DFT results

KCdP (space group P6₃/mmc) by r²SCAN+rVV10+SOC → average volume per atom 27 Å^3/atom
a-Si₀.₃₇Y₀.₃₄Hf₀.₂₉O₁.₈₃ by r²SCAN+rVV10 (remark: a learned potential made the glass) → mean Z*_Hf 4.64 e, mean Z*_O -2.10 e, mean Z*_Si 3.25 e, mean Z*_Y 3.79 e
CsCl-type NdTl by r2SCAN meta-GGA → avg. Bader vol. (Nd) 23.9 Å³, avg. Bader vol. (Tl) 34.8 Å³
In₂AsP(001) with a HfPd₃ overlayer by r²SCAN with HSE06 band edges (remark: this method failed its lab check) → E_c − E_F at the interface 0.06 eV, E_F − E_v at the interface 0.69 eV
Mg₃BiN (space group Pm3̄m), 600 K by r2SCAN meta-GGA → lattice thermal conductivity 3.3 W m-1 K-1, isotopically pure κ_ph 3.3 W m-1 K-1, lattice thermal conductivity of a polycrystal with 100 nm grains 2.6 W m-1 K-1, thermal diffusivity α (lattice only) 1.4 mm²/s, isochoric volumetric heat capacity 2.36 MJ/(m³ K), heat-capacity-weighted anharmonic linewidth-to-frequency ratio in percent 4.7
Tl₈Br₄Cl₃F (space group C2/m) by r²SCAN+rVV10 → nearest-neighbour Tl–F distance 2.80 Å, nearest-neighbour Tl–Cl distance 3.13 Å, nearest-neighbour Tl–Br distance 3.24 Å
SrAl2O(BO3)2 (space group R32) by r2SCAN meta-GGA → avg. Bader vol. (Sr) 17.0 Å³, avg. Bader vol. (Al) 3.6 Å³, avg. Bader vol. (B) 1.6 Å³, avg. Bader vol. (O) 18.3 Å³
MnTi(BO3)2 (space group R-3) by r²SCAN+U → energy separation to the next valence band of the same spin 0.07 eV